DFT results

Within v2-sregTM, Ti5Ru6 [Immm] ((100)-plane biaxial strain: -2%) is found to have a density of electronic states g(E) within roughly 0.4 eV on either side of the Fermi level of 0.684 states/eV per atom. Within r2SCAN with HSE06 band edges, an O_P center in marcasite-type RuP2 [Pnnm] (in the growth limit that most favours this defect) is found to have a charge-state +1 formation energy (E_F at the VB maximum) of 1.52 eV. A 2D slab of Hf3S2Se2Te2 [C2] (1-layer slab) was studied in rev-vdW-DF2, where its formation energy per atom equals -1.21 eV per atom. Within r2SCAN meta-GGA, glaserite-type Na2BaMg(PO4)2 [P-3m1] is found to have a nearest-neighbour bond length d(P–O) of 1.53 Å, a nearest-neighbour bond length d(Mg–O) of 2.06 Å, a nearest-neighbour bond length d(Na–O) of 2.38 Å and a nearest-neighbour bond length d(Ba–O) of 2.76 Å. Within r2SCAN+U, 12R-Cs2NaCrF6 (T = 300 K) is found to have a force from third-order IFCs as % of that from second-order IFCs at classical thermal displacements of 22, a percent 4-phonon contribution to τ⁻¹ of heat-carrying phonons of 13 and an off-diagonal contribution to lattice thermal conductivity in percent of 16. Within DFT-LDA, CsH [Pm-3m] (+3% biaxial strain in the (111) plane) is found to have an average electron effective mass of 0.37 m_e. Within r2SCAN meta-GGA, HfTaMn [Imma] is found to have an average interband ε₂ between 800 and 2500 nm of 38. MgGa2S4 [I-42m] was studied in r2SCAN meta-GGA, where its formation energy per atom equals -1.06 eV per atom.